Simulation summary

Mo6PtAg (Pm-3); DFT (r2SCAN); cell volume 125.0 Å³; number of atoms in the cell 8; volume per atom 15.62 Å³
Rb2Tl2Se5 (C2/c); r²SCAN+rVV10; conventional cell volume (36 atoms) 1248 Å³
CsGaB2O5 (C2); r²SCAN+rVV10; conventional cell volume (Z = 2) 282.2 Å³
Bi2Ni(TeO6)(SeO4)2 (P-31c); r²SCAN+rVV10; unit cell volume 562.0 Å³; number of atoms in the cell 40
rock-salt SrO (Fm-3m); DFT (LDA); unit cell volume (Z = 4) 130.0 Å³; volume per atom 16.25 Å³
K2HN (R3m); DFT (r2SCAN); conventional cell volume (hexagonal axes, Z = 3) 246.3 Å³
TiNb2N3 (P-3m1); MACE-MPA-0 (machine-learned potential); volume of the unit cell (6 atoms) 62.69 Å³; volume per atom 10.45 Å³
Fe5CoNi4 (C2/m); EAM (force field); unit cell volume (20 atoms) 227.0 Å³
SrPt2 (Fd-3m); DFT-PBEsol; cell volume 466.7 Å³; number of atoms in the cell 24; volume per atom 19.44 Å³
AlVWO6 (P-31c); r²SCAN+U; volume of the conventional unit cell 182.7 Å³; number of formula units Z 2; volume per atom 10.15 Å³
CuNiO3 (Cmmm); DFT (r2SCAN); cell volume (Z = 4) 185.8 Å³; volume per atom 9.290 Å³
NiSn (P6_3/mmc); DFT-PBE; conventional cell volume 70.24 Å³; number of atoms in the cell 4; volume per atom 17.56 Å³
manganese sulfide (I-4m2); DFT (LDA); unit cell volume (Z = 2) 74.33 Å³; volume per atom 18.58 Å³
Ba6Si2O (P2_1/c); DFT (r2SCAN); volume of the unit cell (18 atoms) 677.9 Å³; volume per atom 37.66 Å³
Na4Fe2SiAs4 (I-42m); DFT (r2SCAN); unit cell volume 464.9 Å³; number of formula units Z 2
Cu2SiSe3 (Imm2); DFT (LDA); cell volume V (Z = 2) 238.2 Å³
Lu2N (I4_1/amd); PET-OMat-S (machine-learned potential); volume of the conventional unit cell 228.3 Å³; number of atoms in the cell 12; volume per atom 19.03 Å³
Bi16MgNi7O48 (C2/m); r²SCAN+U; volume of the conventional unit cell (144 atoms) 1817 Å³
Pb4CdS5 (I4); LAK; unit-cell volume (20 atoms) 544.6 Å³
KCNS (Pbcm); DFT-PBEsol; volume of the unit cell 328.0 Å³; number of formula units Z 4
SrCa2Al (P4mm); PET-OMAD-S (machine-learned potential); volume of the conventional unit cell 140.2 Å³; number of formula units Z 1
MgHgZn2TeSe3 (Cc); DFT (r2SCAN); unit cell volume 852.2 Å³; number of formula units Z 4
YScNi4Ga2 (P-6m2); hybrid DFT (HSE06); unit-cell volume (Z = 1) 122.6 Å³
Y4TeS4 (P-1); DFT-PBEsol; cell volume 223.4 Å³; number of atoms in the cell 9; volume per atom 24.82 Å³